DFT results

1. ordered NaAuBaTe₀.₅Se₁.₅ (space group P1, No. 1): PBEsol mean electronic relative permittivity 6.090, long-wavelength refractive index (mean over directions) 2.468
2. In₂ZrS₃ (space group P2₁/m, No. 11): r2SCAN+rVV10 (remark: may be too low, without LO-TO splitting) highest phonon frequency 328 cm-1
3. MgCN₂ (magnesium carbodiimide) (space group R3̄m, No. 166), S replacing N: HSE06 transition level above valence band (+1/0) 2.87 eV, transition level below conduction band (+1/0) 2.21 eV, transition level above valence band (0/-1) 3.05 eV, transition level below conduction band (0/-1) 2.03 eV, transition level above valence band (-1/-2) 4.20 eV, transition level below conduction band (-1/-2) 0.88 eV
4. YHfAl (space group P4/nmm, No. 129): r2SCAN interband ε2 (3 eV) 9.1, interband ε2 (5 eV) 5.4
5. Rb2TeSe2 (space group Cmc21): r2SCAN + SOC (remark: The undoped crystal's own electrons and holes change the coefficient by 10 μV/K or more up to 10¹⁹ per cm³ at 900 K, and the second set's often at heavier doping and lower temperature too. Those values hang on the gap, and on giving electrons and holes the same relaxation time. r2SCAN usually makes a gap too narrow. HSE06 gives these bands a gap of 1.41 eV) undoped carriers of each sign (600 K) 1.2e+16 per cm³, undoped carriers of each sign (900 K) 5.5e+17 per cm³
6. Pd₅AlSi (space group P4/mmm, No. 123): r2SCAN formation energy -0.68 eV per atom
7. Sc₃Pd₇Si₄ (space group C2/m, No. 12): r2SCAN permittivity at 633 nm (ε1) 1.7, permittivity at 633 nm (ε2) 20
8. Mg₃In₄Ga (space group C2/m, No. 12): r2SCAN formation energy -0.05 eV per atom